Within PET-OMATPES (a learned potential that was trained on r2SCAN), at its own relaxed structure and not DFT's, AgHf (space group #129) is found to have a unit cell volume of 77.12 Å³ and a number of atoms in the cell of 4.
Ag3Br4Li (space group #12) was studied in PBE, where its unit cell volume (Z = 2) equals 387.4 Å³.
Ag2Sc2Te3Se (space group Pc) was studied in PBEsol, where its unit cell volume equals 493.6 Å³ and its number of formula units Z equals 2.
Within PBE, rock-salt CsF is found to have a unit cell volume of 227.9 Å³, a number of atoms in the cell of 8 and a volume per atom of 28.48 Å³.